1. AlCu3Ti2(010) surface (space group Cmmm, #65), slab thickness = 6.3 Å: PBEsol+DMFT Sommerfeld coefficient γ 19.692 mJ/(mol K²)
2. TaW (space group Fd-3m, #227): PBEsol minimum optical phonon frequency ω_min at the Γ point (imaginary modes negative) 165.5 cm-1, orientation-averaged linear thermal expansion coefficient αL(300 K) 5.310 ppm/°C, macroscopic Grüneisen parameter at 300 K 1.728, CP(T = 300 K) 49.06 J/(mol K), entropy at 298.15 K 69.80 J/(mol K)
3. NaGaTe2 (space group I4/mcm): r2SCAN+rVV10 isochoric molar heat capacity at 50 K 50.0 J/(mol K), isochoric molar heat capacity at 100 K 78.8 J/(mol K), isochoric molar heat capacity at 200 K 93.2 J/(mol K), isochoric molar heat capacity at 298 K 96.8 J/(mol K), isochoric molar heat capacity at 600 K 99.2 J/(mol K), isochoric molar heat capacity at 1000 K 99.6 J/(mol K)
4. Al3Cu2Y2 (space group C2/m, #12): r²SCAN energy above the ground-state hull 39 meV atom⁻¹, cohesive energy 4.29 eV per atom, total density of states (TDOS) at EF 0.41 per eV per atom, bare linear specific-heat coefficient γb 6.79 mJ/(mol K²), mass density 4.92 g cm⁻³
5. ordered V3W0.5Mo0.5 (space group P4/mmm, #123): r²SCAN energy above the ground-state hull 10 meV atom⁻¹, cohesive energy 5.26 eV per atom, total density of states (TDOS) at EF 1.28 per eV per atom, bare linear specific-heat coefficient γb 12.04 mJ/(mol K²), mass density 8.72 g cm⁻³, ΔEf with SOC -0.054 eV per atom
6. D022 titanium trialuminide (TiAl3) (space group I4/mmm, #139): r2SCAN+DMFT at 600 K with a fixed double counting smaller of the magnetic-ion shares of the valence and conduction band edge states in DMFT, taken as 0 when no gap exists or a wide band sets it 0.00 %, electronic heat capacity coefficient by DMFT 4.08 mJ/(mol K²)
7. Sr3Mn4O12 (space group P-3m1): r2SCAN+U energy above the ground-state hull 149 meV atom⁻¹, total density of states (TDOS) at EF 0.36 per eV per atom, bare linear specific-heat coefficient γb 16.1 mJ/(mol K²), mass density 4.80 g cm⁻³
8. MnFeAlB2 (space group Amm2): r²SCAN energy above the ground-state hull 3 meV atom⁻¹, cohesive energy 5.13 eV per atom, total density of states (TDOS) at EF 0.24 per eV per atom, bare linear specific-heat coefficient γb 2.85 mJ/(mol K²), mass density 5.76 g cm⁻³